At the DFT (r2SCAN) level, CaZnGe [P63/mmc] shows a volume of the conventional unit cell of 129.5 Å³ and a number of atoms in the cell of 6.
According to SevenNet-l3i5+D3(BJ) (machine-learned potential), tetragonal GePtO₄ [I4₁md] has a volume of the conventional unit cell (Z = 4) of 251.5 Å³.
According to DFT (r2SCAN), orthorhombic Sc₄B₃C₄ [Cmmm] has a volume of the conventional unit cell (Z = 2) of 248.2 Å³.
At the DFT (r2SCAN) level, orthorhombic Ta₃ZrC₄ [Cmmm] shows a volume of the conventional unit cell of 184.9 Å³ and a number of formula units Z of 2.